[DFT (r2SCAN)] orthorhombic La2ScSbO7 (space group No. 74): isochoric heat capacity CV at T = 50 K = 33 J/(mol K), isochoric heat capacity CV at T = 100 K = 91 J/(mol K), isochoric heat capacity CV at T = 200 K = 176 J/(mol K), isochoric heat capacity CV at T = 298 K = 218 J/(mol K), isochoric heat capacity CV at T = 600 K = 257 J/(mol K), isochoric heat capacity CV at T = 1000 K = 268 J/(mol K)
[DFT (r2SCAN)] cubic Laves phase ZrCo2: isochoric heat capacity CV at T = 50 K = 16.5 J/(mol K), isochoric heat capacity CV at T = 100 K = 43.8 J/(mol K), isochoric heat capacity CV at T = 200 K = 64.2 J/(mol K), isochoric heat capacity CV at T = 298 K = 69.6 J/(mol K), isochoric heat capacity CV at T = 600 K = 73.5 J/(mol K), isochoric heat capacity CV at T = 1000 K = 74.4 J/(mol K)
[r2SCAN+U+rVV10] HfVBr6 (space group P-31m): isochoric heat capacity CV at T = 50 K = 88.8 J/(mol K), isochoric heat capacity CV at T = 100 K = 148.0 J/(mol K), isochoric heat capacity CV at T = 200 K = 183.2 J/(mol K), isochoric heat capacity CV at T = 298 K = 192.0 J/(mol K), isochoric heat capacity CV at T = 600 K = 197.6 J/(mol K), isochoric heat capacity CV at T = 1000 K = 199.2 J/(mol K)
[r2SCAN+rVV10] orthorhombic CsTbZnSe3 (space group No. 63): isochoric heat capacity CV at T = 50 K = 68.4 J/(mol K), isochoric heat capacity CV at T = 100 K = 115.2 J/(mol K), isochoric heat capacity CV at T = 200 K = 139.2 J/(mol K), isochoric heat capacity CV at T = 298 K = 144.6 J/(mol K), isochoric heat capacity CV at T = 600 K = 148.2 J/(mol K), isochoric heat capacity CV at T = 1000 K = 149.4 J/(mol K)